{"compound": "TiNbNi2", "space_group": "R3m", "method": "r²SCAN", "volume of the conventional unit cell (hexagonal axes) [Å³]": 2117, "number of atoms in the cell": 156}
{"compound": "YRhNi2", "space_group": "C2/m, No. 12", "method": "HSE12", "remark": "doubtful: it relaxed to a cell whose proportions differ from the given one's by over 8%", "volume of the conventional unit cell (8 atoms) [Å³]": 125.1}
{"compound": "CaSnSe2", "space_group": "R-3m, No. 166", "method": "SevenNet-l3i5 (machine-learned potential)", "volume of the conventional unit cell (hexagonal axes, Z = 3) [Å³]": 335.9}
{"compound": "Y4BSe3", "space_group": "R-3m, No. 166", "method": "r²SCAN", "volume of the conventional unit cell (hexagonal axes, Z = 3) [Å³]": 552.5}
{"compound": "InGaPAs", "space_group": "P3m1", "method": "BEEF-vdW", "volume of the conventional unit cell [Å³]": 306.3, "number of formula units Z": 3}
{"compound": "Ba2Cd3Ge", "space_group": "R-3m, No. 166", "method": "HSE", "volume of the conventional unit cell (hexagonal axes, 18 atoms) [Å³]": 520.8, "volume per atom [Å³]": 28.93}
{"compound": "SiGe7", "space_group": "Cm, No. 8", "method": "PET-OMat-S (machine-learned potential)", "volume of the conventional unit cell (16 atoms) [Å³]": 374.2}
{"compound": "Na2Sr3CeO6", "space_group": "C2/m, No. 12", "method": "r²SCAN", "volume of the conventional unit cell [Å³]": 375.4, "number of formula units Z": 2}
{"compound": "Mg4ZnHgAs4", "space_group": "P3m1, No. 156", "method": "r²SCAN", "volume of the conventional unit cell [Å³]": 208.4, "number of formula units Z": 1}
{"compound": "Y2Cd3Pb3", "space_group": "Pmmm, No. 47", "method": "r²SCAN", "volume of the conventional unit cell [Å³]": 205.4, "number of atoms in the cell": 8}
{"compound": "Ca2PdAl3", "space_group": "P6_3/mmc, No. 194", "method": "r²SCAN", "volume of the conventional unit cell [Å³]": 241.0, "number of formula units Z": 2}
{"compound": "CuInF4", "space_group": "C2/m, No. 12", "method": "PET-MAD-S 1.6 (machine-learned potential)", "volume of the conventional unit cell (12 atoms) [Å³]": 169.8}
{"compound": "CaAgSe2", "space_group": "P4/mmm", "method": "r²SCAN-L", "volume of the conventional unit cell (4 atoms) [Å³]": 94.48, "volume per atom [Å³]": 23.62}
{"compound": "Cu2HgPbSe4", "space_group": "I-42m, No. 121", "method": "LDA", "volume of the conventional unit cell [Å³]": 387.2, "number of atoms in the cell": 16, "volume per atom [Å³]": 24.20}
{"compound": "orthorhombic Ti3Sn", "method": "PET-OMat-S (machine-learned potential)", "volume of the conventional unit cell (16 atoms) [Å³]": 288.6}
{"compound": "Li2Ca2Mg2O5", "space_group": "P-3m1, No. 164", "method": "rigid-ion Morse (force field)", "volume of the conventional unit cell (11 atoms) [Å³]": 117.0}
{"compound": "Ba4Se3Te", "space_group": "Pmmm, No. 47", "method": "r²SCAN", "volume of the conventional unit cell (8 atoms) [Å³]": 308.4}
{"compound": "AgCu2Sn", "space_group": "F-43m, No. 216", "method": "r²SCAN", "volume of the conventional unit cell [Å³]": 253.9, "number of atoms in the cell": 16}
{"compound": "vacancy-ordered double perovskite Rb2PtBr6", "space_group": "Fm-3m", "method": "GGA-PBEsol", "volume of the conventional unit cell (Z = 4) [Å³]": 1118}
{"compound": "ZrOS", "space_group": "P3m1", "method": "LDA", "volume of the conventional unit cell [Å³]": 47.90, "number of formula units Z": 1}
{"compound": "Ni9ZnBi2", "space_group": "P4/mmm, No. 123", "method": "r²SCAN-L", "volume of the conventional unit cell [Å³]": 155.7, "number of atoms in the cell": 12}
{"compound": "Ba2PtO4", "space_group": "Pbam, No. 55", "method": "r²SCAN", "volume of the conventional unit cell (14 atoms) [Å³]": 226.2}
{"compound": "Ca5Ge2Sb", "space_group": "I4/mcm", "method": "r²SCAN", "volume of the conventional unit cell (Z = 4) [Å³]": 899.5, "volume per atom [Å³]": 28.11}
{"compound": "Ge2ScSb3Te4Se4", "space_group": "Cm, No. 8", "method": "PET-OMAD-S (machine-learned potential)", "volume of the conventional unit cell [Å³]": 782.5, "number of atoms in the cell": 28}